r2SCAN+rVV10 gives a film of C2/c GdNbO4(110) on Fm-3m SrTe(100) an ideal work of separation (W_sep) of 0.97 J/m2, a smallest cross-interface atomic separation of 2.44 Å and an interface dipole of -1.09 eV.

r2SCAN+rVV10 gives a film of I41/amd MoB(001) on Pm-3m ZrIr3(100) an ideal work of separation (W_sep) of 5.54 J/m2, a smallest cross-interface atomic separation of 2.01 Å and a ΔΦ (MoB relative to ZrIr3) of -0.47 eV.

r2SCAN+rVV10 gives a film of I4/mcm Co2B(110) on P2/c LuTaO4(11-1) (remark: this method failed a lab check: work of separation) an ideal work of separation (W_sep) of 1.50 J/m2.

r2SCAN+rVV10 predicts that an Ag(001)/CaF2(110) (fluorite type) stack (remark: this method failed a lab check: a work of adhesion's change between two substrates) has a separation work of 0.490 J/m2, a metal–substrate work of adhesion W_a (not exceeding 2σ_metal) of 0.489 J/m2 and a contact angle (CA) of 129 deg.

r2SCAN+rVV10 gives Fm-3m TiN(100) on Fm-3m Li2Te(110) (remark: this method failed a lab check: work of separation) an ideal work of separation (W_sep) of 0.445 J/m2.

r2SCAN+rVV10 predicts that a film of Im-3m Na(100) on Pm-3m TmMg(100) has an ideal work of separation (W_sep) of 0.865 J/m2, a smallest cross-interface atomic separation of 3.56 Å and a ΔΦ (Na relative to TmMg) of -0.481 eV.

r2SCAN+rVV10 gives a film of Pm-3m TbZn(110) on Pnma SrY2O4(001) (remark: this method failed a lab check: work of separation) an ideal work of separation (W_sep) of 1.56 J/m2.

r2SCAN+rVV10 gives a film of Fm-3m KF(100) on P2/c YTaO4(001) an ideal work of separation (W_sep) of 0.852 J/m2, a smallest cross-interface atomic separation of 2.24 Å and an interface dipole of -2.82 eV.

r2SCAN+rVV10 predicts that a film of Amm2 BaTiO3(010) on P61 In2Se3(10-10) has an ideal work of separation (W_sep) of 0.67 J/m2, a smallest cross-interface atomic separation of 2.10 Å and an interface dipole of -1.33 eV.

r2SCAN+rVV10 predicts that a film of Ccce AuSn4(001) on P63/mmc La(0001) has an ideal work of separation (W_sep) of 3.54 J/m2, a smallest cross-interface atomic separation of 3.17 Å and a ΔΦ (AuSn4 relative to La) of 1.02 eV.

r2SCAN+rVV10 gives Pm-3m Ti3AlC(110) on R-3 CaSnO3(01-12) (remark: this method failed a lab check: work of separation) an ideal work of separation (W_sep) of 3.43 J/m2.

r2SCAN+rVV10 gives a film of R-3m CuGaO2(01-12) on Pbam PbZrO3(001) an ideal work of separation (W_sep) of 1.63 J/m2, a smallest cross-interface atomic separation of 2.02 Å and an interface dipole of 1.67 eV.